## InAl3P2Sb2 (R3m), Se substituting for Sb (next to 4 Al), 1 in 8
LDA results
computed widest DOS gap near the Fermi level E_F: 0.476 eV
computed ε(lowest unoccupied) − ε(highest occupied): 0.000 eV

## Cd3HgS3Se (P4/mmm)
GGA-PBEsol results
D(E) averaged from about 0.2 eV below to about 0.2 eV above E_F: 0.165 states/eV per atom
Voigt–Reuss–Hill shear modulus: 33.09 GPa
E_Hill: 87.33 GPa
C11: 129.8 GPa
C12: 53.50 GPa
C13: 53.76 GPa

## PtPd2Au (P4/mmm)
PBEsol+DMFT results
largest lasting magnetic moment of any d shell in the paramagnetic regime: 0.074 μB
instantaneous d-shell moment (maximum over sites): 0.724 μB
mass enhancement m*/m: 1.071

## CaAcOsO6 (P312)
r²SCAN results
magnetic moment per atom: 0.1 μB per atom

## BeHgS2 (P-4m2)
LDA results
volume per atom: 19 Å^3/atom

## Mg2AuCu (Fm-3m)
MACE-MPA-0 (machine-learned potential) results
formation energy per atom: -0.4 eV per atom

## FeNi2Ga3 (P4/mmm)
r²SCAN results
main component V_zz of the EFG tensor at Fe: -2.35 ×10²¹ V/m²
EFG asymmetry (Fe): 0.36
main component V_zz of the EFG tensor at Ni: -1.23 ×10²¹ V/m²
EFG asymmetry (Ni): 0.41
modulus of the nickel nuclear quadrupole coupling e²Qq/h: 4.83 MHz
highest Ni NQR frequency: 2.48 MHz

## Yb4Rh7As6 (Im-3m)
r²SCAN results
free-carrier plasma frequency: 2.10 eV
v_F,rms: 1.32 ×10⁵ m/s
degree of spin polarization of the current: 22 %

## germanium(II) oxide (P2_12_12_1)
r²SCAN results
c_v at 298 K: 0.465 J/(g K)

## K2B2S5 (Pnma)
r2SCAN+rVV10 results
c-axis hole effective mass: 1.5 m0
a-axis hole effective mass: 2.0 m0
m_h* along b: 29 m0

## lithium tantalate (Pnma), H_i
HSE results
(1+/1-) transition level above the valence band: 3.84 eV
(1+/1-) transition level below the conduction band: 0.40 eV

## anti-ThCr2Si2-type La2BiO2, Re_Bi, substitution level 1/5
HSE results
substitutional energy: 5.3 eV

## Cu2Cr3TaS8 (Pmma)
r²SCAN results
main component V_zz of the EFG tensor at Ta: 11.3 ×10²¹ V/m²
EFG asymmetry (Ta): 0.40
modulus of the tantalum nuclear quadrupole coupling e²Qq/h: 862 MHz
highest Ta NQR frequency: 182 MHz

## Y3Mg3CuZnAl (P-6)
r²SCAN results
Y 4d partial density of states at the Fermi level per eV per Y atom: 1.12
Cu 3d partial density of states at the Fermi level per eV per Cu atom: 0.042
Zn 3d partial density of states at the Fermi level per eV per Zn atom: 0.012
Al 3p partial density of states at the Fermi level per eV per Al atom: 0.48

## olivine-type CaYGaO4 (Pnma), p-type carriers
r2SCAN + SOC results
(S²σ/τ)_max at T = 300 K: 17 ×10¹⁰ W/(m K² s)
(S²σ/τ)_max at T = 600 K: 23 ×10¹⁰ W/(m K² s)
(S²σ/τ)_max at T = 900 K: 23 ×10¹⁰ W/(m K² s)

## periclase (magnesia), (Ga_Mg–Vac_O) defect complex
PBE0 results
binding energy of the complex (Ga_Mg^{1+} + Vac_O^{2+} -> (Ga_Mg–Vac_O)^{3+}, positive if bound): -0.74 eV
binding energy of the complex (Ga_Mg^{1+} + Vac_O^{1+} -> (Ga_Mg–Vac_O)^{2+}, positive if bound): -0.29 eV
binding energy of the complex (Ga_Mg^{1+} + Vac_O^{0} -> (Ga_Mg–Vac_O)^{1+}, positive if bound): 0.78 eV
binding energy of the complex (Ga_Mg^{0} + Vac_O^{0} -> (Ga_Mg–Vac_O)^{0}, positive if bound): 1.18 eV
binding energy of the complex (Ga_Mg^{1-} + Vac_O^{0} -> (Ga_Mg–Vac_O)^{1-}, positive if bound): 0.77 eV

## Ba2WMoO8 (I-4)
r²SCAN results
high-frequency dielectric constant: 3.32
ionic part of the relative permittivity: 5.73
refractive index n: 1.82
birefringence: 0.003
below-gap reflectance: 0.085
α_e: 21.0 Å³ per formula unit

## WMo3N4 (Pmm2)
MACE-MPA-0 (machine-learned potential) results
lowest optical-branch frequency at the BZ center (negative for an imaginary mode): 142.0 cm^-1

## Ca6PdPt2 (Immm)
r²SCAN results
interband ε_2 at 0.5 eV: 17
interband ε_2 at 0.75 eV: 27
interband ε_2 at 1 eV: 30
interband ε_2 at 1.25 eV: 32
interband ε_2 at 1.5 eV: 29
interband ε_2 at 2 eV: 15

## Au2N2C2SO (Pm), biaxially strained by +2% in the (001) plane
rVV10 results
volume per atom: 18 Å^3/atom

## Sc3V3Ru10B4 (Amm2)
r²SCAN results
Sc 3d partial density of states at the Fermi level per eV per Sc atom: 0.38
V 3d partial density of states at the Fermi level per eV per V atom: 0.65
Ru 4d partial density of states at the Fermi level per eV per Ru atom: 0.71
B 2p partial density of states at the Fermi level per eV per B atom: 0.21

## As3Se2 (R-3m)
r2SCAN+rVV10 results
D(E) averaged from about 0.4 eV below to about 0.4 eV above E_F: 0.403 states/eV per atom

## Y5ZnBi2 (Pnma)
r2SCAN+rVV10 results
main component V_zz of the EFG tensor at Zn: 2.02 ×10²¹ V/m²
EFG asymmetry (Zn): 0.22
modulus of the zinc nuclear quadrupole coupling e²Qq/h: 5.95 MHz
highest Zn NQR frequency: 1.77 MHz
main component V_zz of the EFG tensor at Bi: 10.1 ×10²¹ V/m²
EFG asymmetry (Bi): 0.78

## Mo2N(101) [I4_1/amd]/GaN(11-20) [P6_3mc]
r2SCAN+rVV10 results
closest atomic contact across the interface: 1.92 Å
interfacial dipole: -0.869 eV